DFT results

Compound  Space group  System  Functional  Result
Ba2RuF8 (barium ruthenium fluoride)  C2/m, #12  (20-1) facet, top layer F, then F and Ba  r²SCAN  out-of-plane displacement of outer fluorine atoms (positive away from the slab centre) 0.07 angstrom
La2ScRhO6 (lanthanum scandium rhodium oxide)  P2_1/c, #14  (001) facet, top layer half a layer of La2O2, then 2 O  r²SCAN  out-of-plane displacement of outer lanthanum atoms (positive away from the slab centre) -0.31 angstrom; out-of-plane displacement of outer oxygen atoms (positive away from the slab centre) -0.03 angstrom